DFT results

According to PBE+D3, Zn₃CdS₂Te₂ (space group P4̄m2) has a conventional cell volume of 200.3 Å³, a number of formula units Z of 1 and a volume per atom of 25.03 Å³.
At the r2SCAN level, Sn₂Ge₃SiN₈ (space group Cm) shows a conventional cell volume of 300.3 Å³ and a number of atoms in the cell of 28.
At the PET-OMAD-S (machine-learned potential) level, Al2BP3 (space group I-4m2) shows a conventional cell volume of 206.6 Å³ and a number of atoms in the cell of 12.
At the r2SCAN+rVV10 level, Ag₅SbPON (space group P1̄) shows a conventional cell volume of 613.8 Å³ and a number of atoms in the cell of 36.
According to r2SCAN+rVV10, ZnCaAsCl (space group R3̄m) has a conventional cell volume (hexagonal axes, 24 atoms) of 552.2 Å³.
According to r2SCAN+rVV10, Bi₄Ba₂Sb (space group I4/mmm) has a conventional cell volume of 509.3 Å³ and a number of formula units Z of 2.
According to r2SCAN, GaIr₅Sc₂B₂ (space group P4/mbm) has a conventional cell volume of 266.4 Å³ and a number of formula units Z of 2.
According to r2SCAN+rVV10, Ni₆MnV (space group P4/mmm) has a conventional cell volume of 87.36 Å³, a number of atoms in the cell of 8 and a volume per atom of 10.92 Å³.